Calculated properties

Task: estimate the r2SCAN meta-GGA result for the 119Sn nuclear gamma resonance (NGR) spectrum of Sc5Hf5Sn6 (Amm2, #38).
Answer: average isomer shift relative to CaSnO3 or SnO2 1.70 mm/s

Task: estimate the r2SCAN meta-GGA result for the 119Sn nuclear gamma resonance (NGR) spectrum of CoPdSn4 (R-3m, #166).
Answer: average isomer shift relative to CaSnO3 or SnO2 1.93 mm/s